{"formula": "KIF6", "sg": "R-3, rhombohedral", "xc": "SevenNet-0 (machine-learned potential)", "remark": "doubtful", "lowest Γ-point phonon frequency excluding acoustic modes (imaginary reported as negative) [cm-1]": -170.7}